AlCuLa (space group P6̄m2) by MS-PBEl => unit cell volume 67.59 Å³, number of formula units Z 1
NO₂ (space group P1̄) by DFT-LDA => unit cell volume 61.93 Å³, number of formula units Z 2, volume per atom 10.32 Å³
InCu (space group P6₃/mmc) by r2SCAN meta-GGA => unit cell volume 74.48 Å³, number of formula units Z 2
AlAu₂ (space group P6₃/mmc) by r2SCAN meta-GGA => volume of the conventional unit cell (6 atoms) 99.33 Å³
cubic CaSiO₃ perovskite (space group Pm3̄m) by MACE-MPA-0+D3(BJ) (machine-learned potential) => cell volume 45.80 Å³, number of atoms in the cell 5
Ge₃S₄Te₂ (space group P3̄m1) by r2SCAN+rVV10 => conventional cell volume 199.8 Å³, number of formula units Z 1
Mg3La3CoPd2 (space group P-62m) by r2SCAN+rVV10 => volume of the unit cell 207.2 Å³, number of formula units Z 1, volume per atom 23.02 Å³
CsAgMoS4 (space group I-4) by r2SCAN+rVV10 => cell volume V 382.6 Å³, number of atoms in the cell 14